DFT results

Crystal & Space group & System & Method & Result \\
\hline
CdHgTeSe & R3m & - & r²SCAN+rVV10, harmonic & ratio of the frequencies just above and just below the lowest phonon gap in r2SCAN (1 for a gapless spectrum) 1; r2SCAN-calculated energy of zero-point motion 18.7 meV per atom; r2SCAN phonon entropy S$_{ph}$(298 K) 200.0 J/(mol K) \\
Zn$_{3}$Ag$_{4}$ & I4/mmm & - & r²SCAN, harmonic & ratio of the frequencies just above and just below the lowest phonon gap in r2SCAN (1 for a gapless spectrum) 1; r2SCAN-calculated energy of zero-point motion 20.8 meV per atom; r2SCAN phonon entropy S$_{ph}$(298 K) 297.5 J/(mol K) \\
TiNiRh2 & P42/mmc & - & r²SCAN, harmonic & ratio of the frequencies just above and just below the lowest phonon gap in r2SCAN (1 for a gapless spectrum) 1; r2SCAN-calculated energy of zero-point motion 34.8 meV per atom; r2SCAN phonon entropy S$_{ph}$(298 K) 117.2 J/(mol K) \\
TiSb$_{2}$ & I4/mcm & element: Sb & r²SCAN+rVV10, harmonic & ratio of the frequencies just above and just below the lowest phonon gap in r2SCAN (1 for a gapless spectrum) 1; r2SCAN-calculated energy of zero-point motion 29.1 meV per atom; r2SCAN phonon entropy S$_{ph}$(298 K) 105.0 J/(mol K); centroid of the Sb-projected phonon DOS calculated with r2SCAN 121 cm⁻¹; r²SCAN average force constant of antimony 117 N/m; r2SCAN rms vibrational amplitude of Sb per Cartesian direction at 0 K 0.0359 angstrom \\
GaSc$_{3}$N$_{2}$ & P6$_{3}$/mmc & element: Ga, at: M & r²SCAN, harmonic & ratio of the frequencies just above and just below the lowest phonon gap in r2SCAN (1 for a gapless spectrum) 1.06; r2SCAN-calculated energy of zero-point motion 57.5 meV per atom; r2SCAN phonon entropy S$_{ph}$(298 K) 129.0 J/(mol K); softest M-point phonon frequency from the r2SCAN meta-GGA (imaginary given as negative) 34 cm⁻¹; centroid of the Ga-projected phonon DOS calculated with r2SCAN 110 cm⁻¹; r²SCAN average force constant of gallium 63 N/m \\
Al$_{2}$CS & P$\bar{3}$m1 & - & r²SCAN+rVV10, harmonic & ratio of the frequencies just above and just below the lowest phonon gap in r2SCAN (1 for a gapless spectrum) 1.11; r2SCAN-calculated energy of zero-point motion 75.8 meV per atom; r2SCAN phonon entropy S$_{ph}$(298 K) 62.0 J/(mol K) \\
YLa$_{3}$O$_{6}$ & R$\bar{3}$ & - & r²SCAN, harmonic & ratio of the frequencies just above and just below the lowest phonon gap in r2SCAN (1 for a gapless spectrum) 1.09; r2SCAN-calculated energy of zero-point motion 49.9 meV per atom; r2SCAN phonon entropy S$_{ph}$(298 K) 243 J/(mol K) \\
Pd$_{6}$Ca$_{2}$P$_{3}$ & P$\bar{6}$2m & - & r²SCAN, harmonic & ratio of the frequencies just above and just below the lowest phonon gap in r2SCAN (1 for a gapless spectrum) 1.14; r2SCAN-calculated energy of zero-point motion 33.3 meV per atom; r2SCAN phonon entropy S$_{ph}$(298 K) 359 J/(mol K) \\
Ir$_{4}$ThSr & F$\bar{4}$3m & - & r²SCAN, harmonic & ratio of the frequencies just above and just below the lowest phonon gap in r2SCAN (1 for a gapless spectrum) 1.13; r2SCAN-calculated energy of zero-point motion 20.9 meV per atom; r2SCAN phonon entropy S$_{ph}$(298 K) 255.0 J/(mol K) \\
L10 CdPd & - & - & r²SCAN, harmonic & ratio of the frequencies just above and just below the lowest phonon gap in r2SCAN (1 for a gapless spectrum) 1; r2SCAN-calculated energy of zero-point motion 22.1 meV per atom; r2SCAN phonon entropy S$_{ph}$(298 K) 81.4 J/(mol K) \\
Pd$_{2}$AgNa$_{3}$Te$_{4}$ & Pmn2$_{1}$ & - & r²SCAN+rVV10, harmonic & ratio of the frequencies just above and just below the lowest phonon gap in r2SCAN (1 for a gapless spectrum) 1.1; r2SCAN-calculated energy of zero-point motion 21.2 meV per atom; r2SCAN phonon entropy S$_{ph}$(298 K) 439 J/(mol K) \\
CdMg$_{23}$Sr$_{6}$ & Fm$\bar{3}$m & - & r²SCAN, harmonic & ratio of the frequencies just above and just below the lowest phonon gap in r2SCAN (1 for a gapless spectrum) 1; r2SCAN-calculated energy of zero-point motion 27.8 meV per atom; r2SCAN phonon entropy S$_{ph}$(298 K) 1092 J/(mol K) \\
LiYMgWN4 & Pc & - & r²SCAN, harmonic & ratio of the frequencies just above and just below the lowest phonon gap in r2SCAN (1 for a gapless spectrum) 1.13; r2SCAN-calculated energy of zero-point motion 73.5 meV per atom; r2SCAN phonon entropy S$_{ph}$(298 K) 145.6 J/(mol K) \\
Ga$_{2}$Sr$_{3}$O$_{6}$ & I4/mmm & - & r²SCAN, harmonic & ratio of the frequencies just above and just below the lowest phonon gap in r2SCAN (1 for a gapless spectrum) 1; r2SCAN-calculated energy of zero-point motion 54.0 meV per atom; r2SCAN phonon entropy S$_{ph}$(298 K) 254 J/(mol K) \\
Y$_{4}$SeS$_{5}$ & C2/m & - & r²SCAN, harmonic & ratio of the frequencies just above and just below the lowest phonon gap in r2SCAN (1 for a gapless spectrum) 1; r2SCAN-calculated energy of zero-point motion 34.0 meV per atom; r2SCAN phonon entropy S$_{ph}$(298 K) 319 J/(mol K) \\
VTaB$_{3}$ & Cmcm & - & r²SCAN, harmonic & ratio of the frequencies just above and just below the lowest phonon gap in r2SCAN (1 for a gapless spectrum) 1.43; r2SCAN-calculated energy of zero-point motion 86.1 meV per atom; r2SCAN phonon entropy S$_{ph}$(298 K) 71.5 J/(mol K); C$_{V}$ per unit volume at 298 K (r²SCAN, harmonic) 2.983 MJ/(m³·K) \\